Calculated properties

Crystal & Symmetry & Theory & Remark & Result \\
\hline
Mg6S3Se2Te & Cm & GGA-PBEsol & - & conventional cell volume (Z = 2) 606.6 Å³; volume per atom 25.28 Å³ \\
In6Se7 & P21/m & PET-OMat-S (machine-learned potential) & - & cell volume (26 atoms) 707.3 Å³ \\
L11 PtCu & R$\bar{3}$m, No. 166 & rSCAN & - & unit-cell volume (hexagonal axes) 82.03 Å³; number of formula units Z 3 \\
hexagonal La2O3 & P-3m1 & GGA-PBEsol & - & unit cell volume (Z = 1) 80.03 Å³; volume per atom 16.01 Å³ \\
ordered In$_{0.25}$Ga$_{0.75}$As & Amm2, No. 38 & DFT-LDA & - & unit cell volume (16 atoms) 379.3 Å³ \\
LTON & P2$_1$2$_1$2$_1$, No. 19 & GGA-PBE & - & unit cell volume 252.0 Å³; number of atoms in the cell 20 \\
NiAs-type scandium monotelluride & - & optB88-vdW & - & volume of the unit cell 103.6 Å³; number of atoms in the cell 4; volume per atom 25.90 Å³ \\
FeTi$_2$Ga$_2$ & P4/mbm, No. 127 & r²SCAN & doubtful & cell volume (10 atoms) 152.7 Å³ \\
Zr$_3$Bi$_2$Ga & Cmcm, No. 63 & PET-OMAD-S (machine-learned potential) & - & unit-cell volume (Z = 4) 552.0 Å³; volume per atom 23.00 Å³ \\
Na$_2$PdH$_4$ & P4$_2$/mnm, No. 136 & r²SCAN & - & volume of the conventional unit cell (Z = 2) 180.7 Å³ \\
ErTb3Li4Te8 & R-3m & r2SCAN+rVV10 & - & unit cell volume (hexagonal axes) 1360 Å³; number of atoms in the cell 48; volume per atom 28.34 Å³ \\
CrTiMoO6 & P-421m & r2SCAN+U & - & unit cell volume 190.1 Å³; number of atoms in the cell 18 \\
glaserite-type K3NaSe2O8 & P-3m1 & r²SCAN & - & unit-cell volume 220.9 Å³; number of atoms in the cell 14 \\
NaFe$_2$BiO$_6$ & R3, No. 146 & r²SCAN & - & volume of the conventional unit cell (hexagonal axes) 326.6 Å³; number of atoms in the cell 30; volume per atom 10.89 Å³ \\
BaMg$_2$Si$_2$O$_7$ & C2/c, No. 15 & r²SCAN & - & unit-cell volume (Z = 8) 1264 Å³ \\
CaHgSe$_2$ & R$\bar{3}$m, No. 166 & r²SCAN & - & unit-cell volume (hexagonal axes) 303.1 Å³; number of formula units Z 3 \\